Calculated properties

Q: What does r2SCAN+U give for TiV2O6 (Pmn21, #31) (remark: without LO-TO splitting)?
A: The highest zone-center phonon frequency is 822 cm⁻¹.

Task: estimate the DFT (r2SCAN) result for Ca3OsN3 (P63/m, #176).
Answer: resistivity times mean free path along worst axis 146 ×10⁻¹⁶ Ω m²

Q: What does DFT (r2SCAN) give for MnPt2Zn6 (C2/m, #12)?
A: The electrons per atom (filled shells, Mn 3d) is 5.6, the band centre from the Fermi level (filled shells, Mn 3d) is -3.41 eV, the electrons per atom (filled shells, Pt 5d) is 9.3, the band centre from the Fermi level (filled shells, Pt 5d) is -3.82 eV, the electrons per atom (filled shells, Zn 3d) is 10 and the band centre from the Fermi level (filled shells, Zn 3d) is -7.88 eV.

Q: What does DFT-PBEsol give for PdInO2 (R-3m, #166)?
A: The density of states within about 0.2 eV of the Fermi level is 0.191 states/eV per atom, the mean Fermi velocity is 5.176 10⁵ m/s, the shear modulus (Hill average) is 43.81 GPa, the Young's modulus (Hill average) is 119.3 GPa, the elastic constant C11 is 177.7 GPa and the elastic constant C12 is 89.91 GPa.